Computed values

* Ca2ZnSn [Fm-3m]: r2SCAN shear modulus μ 31 GPa, elastic modulus (E) 73 GPa
* orthorhombic Sr3TaP3O [Pnma, orthorhombic]: r²SCAN+rVV10 shear modulus μ 26.4 GPa, elastic modulus (E) 68.1 GPa, negative ratio of transverse to axial strain 0.29, calculated density 4.40 g/cm^3, bulk modulus 53.4 GPa, elastic anisotropy (universal index) 0.60
* monoclinic Cu2NiSiO5 [C2/m, monoclinic]: r²SCAN+U shear modulus μ 49.6 GPa, elastic modulus (E) 132 GPa, negative ratio of transverse to axial strain 0.33, calculated density 4.82 g/cm^3, bulk modulus 123 GPa, elastic anisotropy (universal index) 1.4
* Cu11Sb3 [Amm2]: r2SCAN shear modulus μ 38 GPa, elastic modulus (E) 102 GPa
* hexagonal ordered ScTe0.5Se0.5 [P-6m2, hexagonal]: r2SCAN shear modulus μ 44.8 GPa, elastic modulus (E) 112 GPa, negative ratio of transverse to axial strain 0.25, calculated density 5.33 g/cm^3, bulk modulus 72.8 GPa, elastic anisotropy (universal index) 0.81
* orthorhombic ScOsB2 [Pnma, orthorhombic]: r2SCAN shear modulus μ 140 GPa, elastic modulus (E) 351 GPa
* hexagonal ZrNiGa [P-62c, hexagonal]: r2SCAN shear modulus μ 83 GPa, elastic modulus (E) 212 GPa
* rhombohedral CoPd5Ge3 [R3m, rhombohedral]: r2SCAN shear modulus μ 48 GPa, elastic modulus (E) 130 GPa